ordered Cs0.5Na0.5Cl (P4/mmm) | PBEsol (remark: doubtful: the cell and its end members may not have kept one structure) | energy relative to the composition-weighted average of NaCl and CsCl in their Fm-3m forms 153.3 meV/atom